Lu5Si9N17 (P-42m)
functional: DFT (r2SCAN)
net magnetic moment: 0.00 μB/formula unit

B2 NiMn (Pm-3m)
functional: DFT-PBEsol
net magnetic moment: 4.30 μB/formula unit

ScAgSn (Ima2)
functional: DFT-PBE
total magnetic moment: 0.00 μB per formula unit

Ca1 Mn2 P2 (P-3m1)
functional: DFT (r2SCAN)
net magnetic moment: 0.00 μB per formula unit

Co2 P2 Zr1 (I4/mmm)
functional: HSE12
remark: other calculations of this phase find no net moment
magnetic moment per formula unit: 1.70 μB

Fe1 N24 Si17 (Pm)
functional: DFT (r2SCAN)
magnetic moment: 0.00 μB per formula unit

Mn5Ga6 (C2/m)
functional: DFT (r2SCAN)
total magnetic moment: 0.00 μB/formula unit

PbFe4V2O12 (R3m)
functional: r2SCAN+U
net moment m per formula unit: 0.00 μ_B

YCoNi3B (P6/mmm)
functional: DFT (r2SCAN)
remark: the magnetic order is undecided
magnetic moment per formula unit: 0.00 μB

H2 Mg4 O6 Zn1 (P-3m1)
functional: r2SCAN+rVV10
net moment m per formula unit: 0.00 μ_B

Co5 Mn2 Pt1 (P4/mmm)
functional: LAK
remark: another spin order may be lower
total spin moment: 16.28 μB per formula unit

Hf1 O8 Ti2 V1 (P422)
functional: DFT-PBE
remark: another spin order may be lower
magnetic moment: 1.00 μB/formula unit

La1 O1 Sn1 (P4/nmm)
functional: rev-vdW-DF2
magnetic moment: 0.00 μB/formula unit

Ti1 V4 W1 (C2/m)
functional: DFT (r2SCAN)
total magnetic moment: 0.00 μB per formula unit

Ag2 Mo4 S9 (P21)
functional: HSE06+D3
magnetic moment: 0.00 μB per formula unit

F6 Li2 Lu1 Na1 (R3)
functional: DFT (r2SCAN)
net magnetic moment: 0.00 μB/formula unit

O32 Ru1 Sn8 Zn15 (C2/m)
functional: r2SCANh
remark: the magnetic order is undecided
magnetic moment: 0.25 μB/formula unit

In3 Mg1 N2 Ni8 (P2/m)
functional: revTPSS
net moment: 0.00 μB/formula unit

Ag7 Au1 Cu2 Mn1 (Cm)
functional: DFT (LDA)
remark: another spin order may be lower
magnetic moment: 4.04 μB/formula unit

corundum-type Mg4Ta2O9 (P-3c1)
functional: DFT (r2SCAN)
magnetic moment: 0.00 μB per formula unit

Br1 Li7 N2 (P-6m2)
functional: r2SCAN+rVV10
net moment: 0.00 μB/formula unit

C4H8CuN2O4 (P21/c)
functional: r2SCAN+rVV10
magnetic moment: 1.00 μB per formula unit

Mn2 O5 Sr2 (Pbam)
functional: r2SCAN+U+rVV10
magnetic moment per formula unit: 0.00 μB

Ca1 Ge3 Si4 (P-3m1)
functional: DFT (r2SCAN)
total spin moment: 0.00 μB per formula unit

Mn1 Pd4 Zn1 (P21/m)
functional: DFT-PBE
remark: not the ground state
magnetic moment: 4.60 μB per formula unit

Na2 Tl5 (P4/mbm)
functional: DFT (r2SCAN)
net magnetic moment: 0.00 μB/formula unit

Eu3 H3 O8 V1 (P21/m)
functional: DFT (r2SCAN)
total spin moment per formula unit: 19.00 μB

K1 O6 Sb1 Ti2 (P-3)
functional: DFT (r2SCAN)
magnetic moment: 0.00 μB/formula unit

Co1 In3 Ni2 (P4/mmm)
functional: LAK
remark: another spin order may be lower
magnetic moment: 1.60 μB/formula unit

Al6 Mg1 O48 Si16 Tc1 (P1)
functional: r2SCAN+rVV10
remark: the magnetic order is undecided
net magnetic moment: 3.00 μB/formula unit

NiC2N2S2 (C2/m)
functional: AM05+U+SOC
remark: other calculations of this phase find no net moment
magnetic moment: 1.99 μB/formula unit

In1 Na1 Po2 (Pna21)
functional: r2SCAN+rVV10
net moment per formula unit: 0.00 μB